Calculated properties

MgRuB (Cmcm, #63)
functional: DFT-r2SCAN
reflectance (450 nm): 39 %
reflectance (550 nm): 36 %
reflectance (633 nm): 33 %
reflectance (650 nm): 33 %

La2Zn5Al3 (Ibam)
functional: DFT-r2SCAN
unscreened plasma energy of free electrons: 4.60 eV
least unscreened plasma energy over polarisations: 4.47 eV
lowest plasmon: 13.00 eV
sunlight absorbed by an opaque piece: 40 %
daylight through a 10 nm film: 21 %
width of hyperbolic range: 0.00 eV